{"formula": "K4BiAsO5", "sg": "Amm2", "xc": "rev-vdW-DF2", "unit cell volume (22 atoms) [Å³]": 471.7}
{"formula": "Cs₃RbBr₈", "sg": "No. 8", "xc": "r2SCAN+SOC", "unit cell volume [Å³]": 1094, "number of formula units Z": 2}
{"formula": "zinc-blende ScN", "sg": "F-43m", "xc": "DFT-PBEsol", "cell volume V (Z = 4) [Å³]": 113.4, "volume per atom [Å³]": 14.18}
{"formula": "CuCd₂Zn₃O₆", "sg": "No. 156", "xc": "DFT-PBE", "conventional cell volume [Å³]": 164.8, "number of atoms in the cell": 12, "volume per atom [Å³]": 13.73}
{"formula": "RbBaIrH6", "sg": "F-43m", "xc": "DFT-r2SCAN", "volume of the unit cell (Z = 4) [Å³]": 543.2}
{"formula": "InAl3Sb4", "sg": "Amm2", "xc": "DFT-PBE", "volume of the unit cell [Å³]": 506.7, "number of formula units Z": 2}
{"formula": "Mg₃Ru₂In₅", "sg": "No. 67", "xc": "DFT-r2SCAN", "unit cell volume [Å³]": 944.0, "number of atoms in the cell": 40}
{"formula": "TiRuRhCo", "sg": "No. 47", "xc": "DFT-PBEsol", "unit cell volume (Z = 1) [Å³]": 51.37}
{"formula": "rock salt GeTe", "xc": "SCAN+rVV10", "unit cell volume [Å³]": 206.2, "number of formula units Z": 4, "volume per atom [Å³]": 25.77}
{"formula": "Mg₄Fe₂TiO₈", "sg": "No. 139", "xc": "DFT-HSE06", "volume of the unit cell [Å³]": 306.3, "number of atoms in the cell": 30}
{"formula": "CrFePd₂Pt₄", "sg": "No. 123", "xc": "MACE-MPA-0 (machine-learned potential)", "unit cell volume [Å³]": 119.8, "number of atoms in the cell": 8}
{"formula": "GeB₂Se₅", "sg": "No. 60", "xc": "r2SCAN+rVV10", "volume of the conventional unit cell (32 atoms) [Å³]": 819.8}
{"formula": "SnSi7", "sg": "R3", "xc": "PET-OMat-S (machine-learned potential)", "cell volume (hexagonal axes) [Å³]": 476.3, "number of atoms in the cell": 24, "volume per atom [Å³]": 19.85}
{"formula": "KOH·5H₂O", "sg": "No. 1", "xc": "r2SCAN+rVV10", "volume of the conventional unit cell (Z = 2) [Å³]": 288.0, "volume per atom [Å³]": 8.000}
{"formula": "PbMgZr₂O₆", "sg": "No. 123", "xc": "DFT-PBEsol", "conventional cell volume [Å³]": 138.3, "number of formula units Z": 1}
{"formula": "GaCrGeO₆", "sg": "No. 102", "xc": "r2SCAN+U", "unit cell volume [Å³]": 171.0, "number of formula units Z": 2, "volume per atom [Å³]": 9.500}